We ran HSE on MnRu2Al (space group R-3m) and found that its unit cell volume (hexagonal axes) is 159.1 Å³, its number of atoms in the cell is 12 and its volume per atom is 13.26 Å³.

When C16H24CdN8O8 (space group P-1) is calculated with r2SCAN+rVV10, the unit cell volume is 519.8 Å³ and the number of atoms in the cell is 57.

When Ca3Cu2O4Cl2 (space group I4/mmm) is calculated with GGA-PBE, the unit cell volume (Z = 2) is 331.5 Å³ and the volume per atom is 15.07 Å³.

When antiperovskite Sr3SnO (space group Pm-3m) is calculated with r²SCAN, the unit cell volume is 136.3 Å³, the number of atoms in the cell is 5 and the volume per atom is 27.26 Å³.

When Sr2CuTeO6 (space group I4/m) is calculated with HSE, the unit cell volume (Z = 2) is 250.8 Å³.

When Cu3ZnFe8O16 (space group P1) is calculated with r2SCAN+U, the unit cell volume (Z = 1) is 297.1 Å³.

We ran r²SCAN on MgYPt4 (space group F-43m) and found that its unit cell volume is 429.4 Å³ and its number of atoms in the cell is 24.

We ran r2SCAN-L on PtSe2 (space group P-3m1) and found that its unit cell volume (3 atoms) is 69.81 Å³.

When ScGaAlN3 (space group I4mm) is calculated with GGA-PBEsol, the unit cell volume is 117.2 Å³ and the number of formula units Z is 2.

We ran GGA-PBEsol on Sn3PbS4 (space group Pm-3m) and found that its unit cell volume is 192.3 Å³ and its number of atoms in the cell is 8.

When Y2Te2S (space group C2/m) is calculated with r2SCAN+rVV10, the unit cell volume is 635.4 Å³ and the number of formula units Z is 4.

We ran GGA-PBE on NaMnVO4 (space group Cmcm) and found that its unit cell volume (Z = 4) is 354.5 Å³.

We ran r²SCAN on Ta3W4N9 (space group P-31m) and found that its unit cell volume is 347.5 Å³ and its number of atoms in the cell is 32.

When Rh2Zn2B (space group Cmcm) is calculated with r²SCAN, the unit cell volume is 740.4 Å³ and the number of atoms in the cell is 60.

When ZrTi2Ni2Pd2As4 (space group Pm) is calculated with r²SCAN, the unit cell volume (Z = 1) is 177.3 Å³ and the volume per atom is 16.12 Å³.

We ran r²SCAN on Na2PtAg3 (space group R-3m) and found that its unit cell volume (hexagonal axes) is 356.8 Å³ and its number of atoms in the cell is 18.

We ran r²SCAN on Y6CoZn (space group I4/mmm) and found that its unit cell volume (16 atoms) is 442.1 Å³.

We ran GGA-PBE on NaSmCo6Sn4 (space group Imm2) and found that its unit cell volume (24 atoms) is 427.2 Å³ and its volume per atom is 17.80 Å³.

We ran r²SCAN on BaZn2GaP (space group I4mm) and found that its unit cell volume is 208.9 Å³ and its number of atoms in the cell is 10.

When CaPd5 (space group P6/mmm) is calculated with DFT-LDA, the unit cell volume is 101.7 Å³ and the number of formula units Z is 1.

We ran WC on SiO2 (space group C2) and found that its unit cell volume is 408.2 Å³ and its number of atoms in the cell is 24.

When LiTh2AlSi2 (space group Imm2) is calculated with r²SCAN, the unit cell volume is 258.5 Å³, the number of atoms in the cell is 12 and the volume per atom is 21.54 Å³.

When Li2BiVO6 (space group P4/m) is calculated with r²SCAN, the unit cell volume (10 atoms) is 111.1 Å³.

We ran rSCAN on wurtzite InN (space group P63mc) and found that its unit cell volume is 62.31 Å³ and its number of atoms in the cell is 4.